Calculated properties

tetragonal Fe5V4Nb [P4/mmm] by OFR2 → total spin moment 1.69 μB per formula unit
orthorhombic InIrLa [Pnma] by r²SCAN → total spin moment 0.00 μB per formula unit
CoFe2Zn [P4mm] by BLYP (remark: another spin order may be lower) → total spin moment 5.86 μB per formula unit
D019 CdMg3 by r²SCAN → total spin moment 0.00 μB per formula unit